First-principles data

Task: estimate the DFT-r2SCAN result for ScFe₄Au [F4̄3m].
Answer: unit-cell volume 337.8 Å³, number of formula units Z 4 and volume per atom 14.07 Å³

Task: estimate the r2SCAN+rVV10 result for Cs₃Zn₄Sb₅O₁₈ [R32].
Answer: unit-cell volume (hexagonal axes) 1560 Å³ and number of atoms in the cell 90

Task: estimate the DFT-r2SCAN result for kieserite-type MgSeO₄·H₂O.
Answer: unit-cell volume (Z = 4) 386.6 Å³ and volume per atom 10.74 Å³

Task: estimate the MACE-MPA-0 (machine-learned potential) result for CdSnCl₆ [R3̄].
Answer: unit-cell volume (hexagonal axes, Z = 3) 650.6 Å³ and volume per atom 27.11 Å³

Task: estimate the DFT-r2SCAN result for MgHgO2 [P3m1].
Answer: unit-cell volume 57.52 Å³ and number of formula units Z 1

Task: estimate the DFT-r2SCAN result for LuMnFeO₄ [P2/m].
Answer: unit-cell volume 172.9 Å³, number of formula units Z 2 and volume per atom 12.35 Å³

Q: What does CHGNet 0.3.0+D3(BJ) (machine-learned potential) give for In4Te2SeS [P3m1] (remark: doubtful: it relaxed to a cell whose proportions differ from the given one's by over 8%)?
A: The unit-cell volume is 247.9 Å³ and the number of formula units Z is 1.

Task: estimate the DFT-r2SCAN result for Ba₂Sb₂Te₅ [Pnma].
Answer: unit-cell volume (36 atoms) 1325 Å³ and volume per atom 36.80 Å³